cubic Cl6Fr2GaK [Fm-3m]
functional: HSE06
calculated smallest direct gap: 4.811 eV
median energy of the optical transitions: 11.38 eV

Al5BN5P [Cm]
functional: HSE06
calculated smallest direct gap: 1.762 eV